DFT results

We ran r2SCAN on Ru₃P₂ in P-3m1, #164 and found that its energy above hull is 0.0 meV/atom, its cohesive energy is 5.69 eV/atom, its states at Fermi level is 0.44 per eV per atom, its unenhanced Sommerfeld coefficient is 5.20 mJ/(mol K²) and its density is 8.81 g/cm³.

We ran r2SCAN on Y2Ni4RuGa3 in P-4m2 and found that its energy above hull is 49 meV/atom, its cohesive energy is 4.66 eV/atom, its states at Fermi level is 0.59 per eV per atom, its unenhanced Sommerfeld coefficient is 13.9 mJ/(mol K²) and its density is 7.62 g/cm³.